BaMg5Al2 (Immm)
functional: r2SCAN
energy above the convex hull: 23 meV per atom
E<sub>coh</sub>: 2.33 eV per atom
DOS at the Fermi level: 0.39 per eV per atom
band value of the electronic specific heat coefficient: 7.28 mJ/(mol K²)
density ρ: 2.47 g/cm3

rhombohedral GaInMnS<sub>4</sub> (No. 160)
functional: r2SCAN+rVV10
energy above the convex hull: 89 meV per atom
E<sub>coh</sub>: 3.88 eV per atom
DOS at the Fermi level: 0.13 per eV per atom
band value of the electronic specific heat coefficient: 2.24 mJ/(mol K²)
density ρ: 4.04 g/cm3